formula  symmetry  functional  result
tetragonal CaMnFeP2  I-4m2  GGA-PBEsol  unit-cell volume (Z = 2) 141.5 Å³
monoclinic ordered ScHf1.5Zr0.5  C2/c  r²SCAN  cell volume V (24 atoms) 555.4 Å³
Sr4Mg4GaSn3  Pm  r²SCAN  conventional cell volume (Z = 1) 348.0 Å³
rock-salt cadmium(II) sulfide  -  GGA-PBE  volume of the unit cell 166.4 Å³; number of formula units Z 4
orthorhombic Ti3PbN  Cmcm  r²SCAN  cell volume V 310.4 Å³; number of formula units Z 4; volume per atom 15.52 Å³
Ti2W3  R-3m  OFR2  unit cell volume (hexagonal axes, 15 atoms) 236.3 Å³
tetragonal Ta2Pt2AlIn  P-4m2  HSE  unit cell volume 114.5 Å³; number of atoms in the cell 6; volume per atom 19.08 Å³
VAs  I41md  GGA-PBEsol  unit cell volume 116.8 Å³; number of formula units Z 4